DFT results

| Crystal | Space group | Theory | Bulk modulus [GPa] |
|---|---|---|---|
| Zr3MgC | Cmcm, no. 63 | r2SCAN | 100 |